Simulation summary

[r²SCAN] Ca2P2O7·2H2O (space group P-1, #2): average self-force constant of Ca = 129 N/m, average self-force constant of H = 260 N/m, average self-force constant of P = 1033 N/m, average self-force constant of O = 395 N/m
[r²SCAN] TaVO5 (space group P4/n): average self-force constant of Ta = 480 N/m, average self-force constant of V = 764 N/m, average self-force constant of O = 250 N/m
[r²SCAN] Gd3RbF10 (space group P63mc, #186): average self-force constant of Rb = 33 N/m, average self-force constant of Gd = 269 N/m, average self-force constant of F = 95 N/m
[r²SCAN] half-Heusler PtScSb: average self-force constant of Sc = 141 N/m, average self-force constant of Pt = 142 N/m, average self-force constant of Sb = 164 N/m